Calculations on RhTaB3 in Cmcm, No. 63 with r2SCAN yield an ε_2^inter(3 eV) of 18 and an ε_2^inter(5 eV) of 9.1.

Calculations on Ga2IrLa5 in Pbam, No. 55 with r2SCAN yield an ε_2^inter(3 eV) of 9.3 and an ε_2^inter(5 eV) of 7.8.

Calculations on Rh2PdTe6 in P-31m, No. 162 with r2SCAN+rVV10 yield an ε_2^inter(0.5 eV) of 39, an ε_2^inter(0.75 eV) of 39, an ε_2^inter(1 eV) of 29, an ε_2^inter(1.25 eV) of 23, an ε_2^inter(1.5 eV) of 25 and an ε_2^inter(2 eV) of 23.

Calculations on In3MgSr in I-4m2, No. 119 with r2SCAN yield an ε_2^inter(3 eV) of 18 and an ε_2^inter(5 eV) of 3.6.

Calculations on Fe3Mn in I4/mmm, No. 139 with r2SCAN yield an ε_2^inter(3 eV) of 15 and an ε_2^inter(5 eV) of 6.2.

With r2SCAN, we obtain for Ag4InGa in Cmcm an ε_2^inter(0.5 eV) of 74, an ε_2^inter(0.75 eV) of 58, an ε_2^inter(1 eV) of 47, an ε_2^inter(1.25 eV) of 41, an ε_2^inter(1.5 eV) of 39 and an ε_2^inter(2 eV) of 24.

Calculations on Rh3Mn2La in P6/mmm, No. 191 with r2SCAN yield an ε_2^inter(0.5 eV) of 88, an ε_2^inter(0.75 eV) of 55, an ε_2^inter(1 eV) of 50, an ε_2^inter(1.25 eV) of 39, an ε_2^inter(1.5 eV) of 30 and an ε_2^inter(2 eV) of 21.

Calculations on Ni3CuO6 in Cmmm, No. 65 with r2SCAN+U yield an ε_2^inter(0.5 eV) of 15, an ε_2^inter(0.75 eV) of 17, an ε_2^inter(1 eV) of 16, an ε_2^inter(1.25 eV) of 17, an ε_2^inter(1.5 eV) of 14 and an ε_2^inter(2 eV) of 12.

Calculations on AuPdV in I4mm, No. 107 with r2SCAN yield an ε_2^inter(0.5 eV) of 116, an ε_2^inter(0.75 eV) of 61, an ε_2^inter(1 eV) of 46, an ε_2^inter(1.25 eV) of 41, an ε_2^inter(1.5 eV) of 29 and an ε_2^inter(2 eV) of 19.

Calculations on W3V4Nb2 in P-3m1, No. 164 with r2SCAN yield an ε_2^inter(0.5 eV) of 56, an ε_2^inter(0.75 eV) of 24, an ε_2^inter(1 eV) of 20, an ε_2^inter(1.25 eV) of 21, an ε_2^inter(1.5 eV) of 24 and an ε_2^inter(2 eV) of 25.

Calculations on InCo4Dy7Ge12 in P4/m, No. 83 with r2SCAN yield an ε_2^inter(3 eV) of 17 and an ε_2^inter(5 eV) of 11.

Calculations on SnIn4Ag3Sr2 in P-4m2, No. 115 with r2SCAN yield an ε_2^inter(3 eV) of 10 and an ε_2^inter(5 eV) of 4.0.

Calculations on SnAl2Ga2 in P4/mbm, No. 127 with r2SCAN yield an ε_2^inter(0.5 eV) of 317, an ε_2^inter(0.75 eV) of 214, an ε_2^inter(1 eV) of 118, an ε_2^inter(1.25 eV) of 68, an ε_2^inter(1.5 eV) of 41 and an ε_2^inter(2 eV) of 16.

Calculations on Y2Ni4ZnAs3 in P-4m2 with r2SCAN yield an ε_2^inter(3 eV) of 9.7 and an ε_2^inter(5 eV) of 9.0.

With r2SCAN, we obtain for Al2PdYb in Cmcm, No. 63 an ε_2^inter(3 eV) of 14 and an ε_2^inter(5 eV) of 4.7.

With r2SCAN, we obtain for NiFe4Zr in F-43m, No. 216 an ε_2^inter(0.5 eV) of 57, an ε_2^inter(0.75 eV) of 49, an ε_2^inter(1 eV) of 55, an ε_2^inter(1.25 eV) of 40, an ε_2^inter(1.5 eV) of 41 and an ε_2^inter(2 eV) of 28.

With r2SCAN, we obtain for hcp gold in P63/mmc, No. 194 an ε_2^inter(0.5 eV) of 0.05, an ε_2^inter(0.75 eV) of 0.08, an ε_2^inter(1 eV) of 0.19, an ε_2^inter(1.25 eV) of 0.62, an ε_2^inter(1.5 eV) of 0.93 and an ε_2^inter(2 eV) of 2.5.

With r2SCAN, we obtain for Zn2PtNi in Pmmn, No. 59 an ε_2^inter(3 eV) of 11 and an ε_2^inter(5 eV) of 6.9.

With r2SCAN, we obtain for MnLiH3 in Pmmn, No. 59 an ε_2^inter(0.5 eV) of 13, an ε_2^inter(0.75 eV) of 13, an ε_2^inter(1 eV) of 12, an ε_2^inter(1.25 eV) of 9.9, an ε_2^inter(1.5 eV) of 8.1 and an ε_2^inter(2 eV) of 6.0.

Calculations on Al12CuY4 in Im-3m, No. 229 with r2SCAN yield an ε_2^inter(0.5 eV) of 79, an ε_2^inter(0.75 eV) of 52, an ε_2^inter(1 eV) of 42, an ε_2^inter(1.25 eV) of 29, an ε_2^inter(1.5 eV) of 30 and an ε_2^inter(2 eV) of 28.

With r2SCAN, we obtain for Zn5Au4Ag2 in P2/m, No. 10 an ε_2^inter(3 eV) of 6.7 and an ε_2^inter(5 eV) of 4.6.

With r2SCAN, we obtain for Al4CuPdSr2 in Amm2, No. 38 an ε_2^inter(0.5 eV) of 66, an ε_2^inter(0.75 eV) of 48, an ε_2^inter(1 eV) of 25, an ε_2^inter(1.25 eV) of 17, an ε_2^inter(1.5 eV) of 15 and an ε_2^inter(2 eV) of 10.

Calculations on CrSi2-type niobium digermanide with r2SCAN yield an ε_2^inter(3 eV) of 25 and an ε_2^inter(5 eV) of 17.

Calculations on SrMg2PtZn in I4mm with r2SCAN yield an ε_2^inter(0.5 eV) of 91, an ε_2^inter(0.75 eV) of 69, an ε_2^inter(1 eV) of 31, an ε_2^inter(1.25 eV) of 19, an ε_2^inter(1.5 eV) of 16 and an ε_2^inter(2 eV) of 12.